Simulation summary

Calculations on C7H4Br2Se (P21/m, #11) with RS-DDH yield a calculated energy gap of 2.24 eV.

Calculations on PaHg2Cl5 (I4/mmm, #139) with r2SCAN+rVV10 yield a Pa-projected spin moment magnitude from a calculation with spin-orbit coupling of 0.42 Bohr magnetons and a total spin moment (SOC included) of 0.45 μB per formula unit.

With r2SCAN meta-GGA, we obtain for rock-salt scandium monoarsenide a real part of the dielectric function at 633 nm of 8.6 and an Im(ε) at 633 nm of 14.

Calculations on the (110) surface plane of trirutile VTa2O6 (terminated by 2 O, with O beneath) with r2SCAN+U yield a local magnetic moment of the topmost V atoms of 2.09 Bohr magnetons.

With r2SCAN+U, we obtain for V4Cu3O12 (Cm, #8) a magnetic moment of 0.05 μB per atom.

Calculations on Rb2NbBr5Cl (I4mm) with r2SCAN+rVV10 yield an antiferromagnetic ordering temperature of 8.9 K, a mean-field estimate of the ordering temperature of 22 K, a paramagnetic Curie temperature θp of -21 K, a magnon bandwidth of 11 meV and a max. magnon speed of 9.1 km/s.

Calculations on Al2Au5Ag5 (C2/m, #12) with r2SCAN meta-GGA yield a density of states at the Fermi level with spin-orbit coupling of 0.27 per eV per atom.

Calculations on WMn2Si (P4/mmm, #123) with r2SCAN meta-GGA yield a formation energy of -0.04 eV/atom.